DFT results

We ran DFT-r2SCAN on Y12Ni6P (Im-3) and found that its ε<sub>1</sub> at 633 nm is 3.5 and its optical dielectric constant (imaginary part, 633 nm) is 17.